Formula & Space group & Method & Cv (T = 50 K) [J/(mol K)] & Cv (T = 100 K) [J/(mol K)] & Cv (T = 200 K) [J/(mol K)] & Cv (T = 298 K) [J/(mol K)] & Cv (T = 600 K) [J/(mol K)] & Cv (T = 1000 K) [J/(mol K)] \\
\hline
orthorhombic SnSiP$_{3}$ & Pnma & DFT-r2SCAN & 26.0 & 57.5 & 93.5 & 108.0 & 120.0 & 123.0 \\
orthorhombic Sr$_{2}$CdAs$_{2}$ & Cmc2$_{1}$ & r2SCAN+rVV10 & 54.0 & 96.0 & 116.5 & 121.0 & 123.5 & 124.5 \\